Calculations on C8H16HgMnN12S8 (#82) with r2SCAN+rVV10 yield a Curie Weiss temperature of -2.1 K.
With r2SCAN+rVV10 with HSE06 band edges, we obtain for a selenium-on-cadmium antisite defect in Cd3SeS2 (#43) (crystallographic site 16b, atomic coordinates (0.01, 0.08, 0.5)) a transition level above valence band (+2/+1) of 0.33 eV, a transition level below conduction band (+2/+1) of 1.56 eV, a transition level above valence band (+1/0) of 0.64 eV, a transition level below conduction band (+1/0) of 1.25 eV, a transition level above valence band (0/-1) of 1.75 eV and a transition level below conduction band (0/-1) of 0.14 eV.
Calculations on YSc2GaC (P4/mmm) with r²SCAN yield an elastic constant (C11) of 222 GPa, an elastic constant (C12) of 47.9 GPa, an elastic constant (C13) of 29.8 GPa, an elastic constant (C33) of 225 GPa, an elastic constant (C44) of 71.1 GPa and an elastic constant (C66) of 89.6 GPa.
Calculations on HgCdAsCl (#51) with r2SCAN+rVV10 yield a density of 6.07 g/cm³, an energy above competing phases of 36 meV/atom and a cohesive energy of 2.16 eV/atom.
Calculations on tetragonal Mo5Si3 (600 K) with r²SCAN yield a frequency below which heat is carried (50%) of 86 cm-1 and a frequency below which heat is carried (90%) of 217 cm-1.
With r²SCAN, we obtain for Sr11Re4O24 (I41/a) a mean Bader charge (Sr) of 1.63 e, a mean Bader charge (Re) of 2.96 e and a mean Bader charge (O) of -1.24 e.
Calculations on BaLa7Mn8O24 (#221) with r2SCAN+U yield a site moments (Mn) of 3.36 μB.
With r²SCAN, we obtain for Ra2LaAmO6 (I4/m) a hole mass (in the ab plane) of 9.4 m_e and a hole mass (along c) of 12 m_e.
Calculations on TiV3O8 (#9) with r2SCAN+U yield an elastic constant (C44) of 59.3 GPa, an elastic constant (C55) of 50.2 GPa, an elastic constant (C66) of 54.0 GPa, an elastic constant (C15) of -3.7 GPa, an elastic constant (C25) of -8.1 GPa and an elastic constant (C35) of -8.9 GPa.
Calculations on C6H14Cl2N8Sn (#14) with r2SCAN+rVV10 yield a calculated least direct gap of 4.91 eV and a calculated band gap with spin-orbit coupling of 4.86 eV.
Calculations on Ga2Se3S2 (#8) with r2SCAN+D3(BJ) (remark: doubtful) yield a mean electron effective mass of 0.29 m_e.
With r²SCAN, we obtain for ZrTi5Sn3 (#193) a states at the Fermi level of 0.099 per eV per atom.
With r²SCAN, we obtain for TbNiBC (#129) a field gradient Vzz (Ni) of 3.08 ×10²¹ V/m², a field gradient's asymmetry (Ni) of 0.00, a quadrupole coupling size (Ni) of 12.1 MHz, a highest NQR line (Ni) of 6.04 MHz, a field gradient Vzz (B) of -1.63 ×10²¹ V/m² and a field gradient's asymmetry (B) of 0.00.
Calculations on n-type carriers in α-GaAsO4 with HSE06 with spin–orbit coupling yield a highest power factor over relaxation time (300 K) of 2.7 ×10¹⁰ W/(m K² s), a highest power factor over relaxation time (600 K) of 7.5 ×10¹⁰ W/(m K² s) and a highest power factor over relaxation time (900 K) of 13 ×10¹⁰ W/(m K² s).
Calculations on Ti4V8C7 (#160) (ISPIN = 1) with r²SCAN yield a density of 5.41 g/cm³, a cohesive energy of 6.40 eV/atom and a states at Fermi level of 0.525 per eV per atom.
Calculations on MgGa2S4 (R3m) with optB88-vdW yield a formation energy of -1.02 eV/atom.
With r²SCAN, we obtain for Hf6N (#163) an absorption of a small sphere in water (400 to 700 nm) of 13 μm²/μm³ and an absorption of a small sphere in water (700 to 1350 nm) of 4.6 μm²/μm³.
With r²SCAN, we obtain for BeZn2S3 (Imm2) (remark: without LO-TO splitting) a highest zone-center phonon frequency of 535 cm-1.
Calculations on ordered Cs2ZnSn0.5Si0.5 (#38) with r²SCAN yield a calculated band gap of 0.74 eV.
Calculations on BiInSbO6 (#102) with r²SCAN yield a mean Bader charge (Bi) of 2.30 e, a mean Bader charge (In) of 2.02 e, a mean Bader charge (Sb) of 3.05 e and a mean Bader charge (O) of -1.23 e.
Calculations on PtInF6 (#2) with r²SCAN yield an isochoric specific heat at 298 K of 0.398 J/(g K).
With MACE-MPA-0 (machine-learned potential), we obtain for AuInO2 (R-3m) (remark: without LO-TO splitting) a highest zone-center phonon frequency of 532 cm-1.
Calculations on CaCu2TiO4 (#13) (start: r²SCAN) with G0W0@r2SCAN yield a least direct gap by G0W0 from r2SCAN of 2.61 eV.
Calculations on SrCu3Sn4O12 (Im-3) (at 300 K) with r²SCAN yield an isotopically pure lattice thermal conductivity of 14 W/(m K), an isochoric heat capacity of 2.82 MJ/(m³ K), a heat capacity weighted anharmonic linewidth percent of frequency of 1.0 and a cubic forces at classical thermal displacements percent of harmonic of 15.
With r²SCAN, we obtain for La2OSe2 (P21/c) (at 600 K) a frequency below which heat is carried in 100 nm grains (50%) of 44 cm-1 and a frequency below which heat is carried in 100 nm grains (90%) of 124 cm-1.
With PET-MAD-S 1.6 (machine-learned potential), we obtain for Al4GaN4As (#119) (remark: without LO-TO splitting) a highest zone-center phonon frequency of 747 cm-1.
Calculations on L10 AgSbTe2 with r2SCAN+rVV10 yield a colour CIELAB (L*) of 92, a colour CIELAB (a*) of -4, a colour CIELAB (b*) of 16 and a colour CIELAB (C*) of 16.
With r2SCAN+rVV10, we obtain for KYCuSe3 (#11) a resistivity times mean free path along worst axis of 167 ×10⁻¹⁶ Ω m².
Calculations on LaRhAl5 (#123) with r²SCAN yield an interband ε2 (3 eV) of 16 and an interband ε2 (5 eV) of 7.3.
With r²SCAN, we obtain for Ta2W3Mo4 (P-3m1) a lattice constant a of 4.492 Å, a lattice constant c of 8.319 Å, a density of 14.82 g/cm³ and a mean distance to the nearest neighbour of 2.728 Å.
Calculations on KAg2AsCl6 (#146) with r2SCAN+rVV10 yield a mean electron effective mass of 1.60 m_e.
Calculations on W2Sn (#129) with r²SCAN yield a net magnetic moment of 0.00 μB/atom.